When SrCdSn2O6 (space group No. 146) is calculated with r2SCAN, the volume of the conventional unit cell (hexagonal axes) is 385.7 Å³ and the number of formula units Z is 3.
We ran PBE+D3(BJ) on ordered Zr0.5Ti0.5Te2 (space group No. 10) and found that its conventional cell volume (6 atoms) is 159.3 Å³.